Computed values

W2CoP3 [#12] was studied in r²SCAN, where its energy above hull equals 79 meV/atom, its cohesive energy equals 5.53 eV/atom, its states at Fermi level equals 0.42 per eV per atom, its unenhanced Sommerfeld coefficient equals 6.00 mJ/(mol K²), its density equals 10.35 g/cm³ and its formation energy with spin-orbit coupling equals -0.380 eV/atom.

CeIrSb [#62] was studied in r²SCAN, where its energy above hull equals 0.0 meV/atom, its cohesive energy equals 5.54 eV/atom, its states at Fermi level equals 1.06 per eV per atom, its unenhanced Sommerfeld coefficient equals 7.47 mJ/(mol K²), its density equals 11.22 g/cm³ and its formation energy with spin-orbit coupling equals -0.983 eV/atom.

Y2MnIr3 [R-3m] was studied in r²SCAN, where its energy above hull equals 0.0 meV/atom, its cohesive energy equals 6.30 eV/atom, its states at Fermi level equals 0.52 per eV per atom, its unenhanced Sommerfeld coefficient equals 7.44 mJ/(mol K²), its density equals 12.62 g/cm³ and its formation energy with spin-orbit coupling equals -0.828 eV/atom.

Ti2AsTe2 [#166] was studied in r2SCAN+rVV10, where its energy above hull equals 0.0 meV/atom, its cohesive energy equals 4.52 eV/atom, its states at Fermi level equals 0.45 per eV per atom, its unenhanced Sommerfeld coefficient equals 5.35 mJ/(mol K²), its density equals 6.14 g/cm³ and its formation energy with spin-orbit coupling equals -0.933 eV/atom.

Y2Mo2C3 [#12] was studied in r²SCAN, where its energy above hull equals 0.0 meV/atom, its cohesive energy equals 6.50 eV/atom, its states at Fermi level equals 0.22 per eV per atom, its unenhanced Sommerfeld coefficient equals 3.64 mJ/(mol K²) and its density equals 6.49 g/cm³.

Within r2SCAN+rVV10, RaCrS2 [P4/nmm] is found to have an energy above hull of 0.0 meV/atom, a cohesive energy of 4.51 eV/atom, a states at Fermi level of 0.10 per eV per atom, an unenhanced Sommerfeld coefficient of 0.92 mJ/(mol K²), a density of 5.67 g/cm³ and a formation energy with spin-orbit coupling of -1.618 eV/atom.

Sc2Pd2Si [#15] was studied in r²SCAN, where its energy above hull equals 51 meV/atom, its cohesive energy equals 5.10 eV/atom, its states at Fermi level equals 0.46 per eV per atom, its unenhanced Sommerfeld coefficient equals 5.45 mJ/(mol K²) and its density equals 6.35 g/cm³.

Mo9Se11 [#176] was studied in r²SCAN, where its energy above hull equals 52 meV/atom, its cohesive energy equals 4.49 eV/atom, its states at Fermi level equals 0.45 per eV per atom, its unenhanced Sommerfeld coefficient equals 21.0 mJ/(mol K²) and its density equals 5.96 g/cm³.

YAg8Al4 [#139] was studied in r²SCAN, where its energy above hull equals 0.0 meV/atom, its cohesive energy equals 3.40 eV/atom, its states at Fermi level equals 0.31 per eV per atom, its unenhanced Sommerfeld coefficient equals 9.6 mJ/(mol K²) and its density equals 7.71 g/cm³.

Sc4RhPd5 [#12] was studied in r²SCAN, where its energy above hull equals 44 meV/atom, its cohesive energy equals 5.11 eV/atom, its states at Fermi level equals 0.44 per eV per atom, its unenhanced Sommerfeld coefficient equals 10.4 mJ/(mol K²) and its density equals 8.10 g/cm³.

YNi7O12 [#204] was studied in r2SCAN+U, where its energy above hull equals 72 meV/atom, its states at Fermi level equals 0.15 per eV per atom, its unenhanced Sommerfeld coefficient equals 7.2 mJ/(mol K²) and its density equals 6.18 g/cm³.

Within r²SCAN, Ti2NbZn [#139] is found to have an energy above hull of 55 meV/atom, a cohesive energy of 4.40 eV/atom, a states at Fermi level of 0.85 per eV per atom, an unenhanced Sommerfeld coefficient of 8.04 mJ/(mol K²) and a density of 6.42 g/cm³.